DFT results

Crystal & Space group & Method & Result \\
\hline
Th$_{12}$Rb$_{24}$Se$_{37}$ & P1 & r²SCAN+rVV10 & V/N 34.2 Å3/atom \\
PdNi$_2$Li$_2$O$_6$ & C2/m & r²SCAN+U & Li-site V$_{zz}$ -0.098 ×10²¹ V/m²; (V$_{xx}$ − V$_{yy}$)/V$_{zz}$ at the Li site 0.00; abs(C$_Q$) for Li 0.095 MHz; highest nuclear quadrupole resonance frequency of lithium 0.048 MHz; Ni-site V$_{zz}$ -4.05 ×10²¹ V/m²; (V$_{xx}$ − V$_{yy}$)/V$_{zz}$ at the Ni site 0.28 \\
Nb$_2$O$_3$ (niobium(III) oxide) & R$\bar{3}$ & r²SCAN & optical permittivity ε$_{opt}$ 16.7; ε$_0$ − ε$_∞$ 9.81; RI 4.08; birefringence 1.510; reflectance R (hν < E$_g$) 0.368; electronic polarisability 13.7 Å³ per formula unit \\
InAl3N4 & Cm & r²SCAN & K$_0$ 189 GPa \\